Crystal; Space group; Case; Method; Remark; Result
C6H4Cu2N2S2; Ama2; -; r2SCAN+rVV10; -; calculated band gap 1.53 eV
RuPuRbO6; Imma; -; r2SCAN+U; -; "energy above hull 130 meV/atom; density 6.04 g/cm³"
SrBa2Cl6; P-62m; strained +3% in shear between [1-100] and [0001]; DFT-r2SCAN; -; "energy relative to the unstrained cell 1.606 meV/atom; shear stress 0.614 GPa"
rock-salt NbC; Fm-3m; -; r2SCAN+rVV10; the same as without the splitting, since it is a metal in r²SCAN+rVV10; highest phonon at Γ with LO-TO splitting 519 cm⁻¹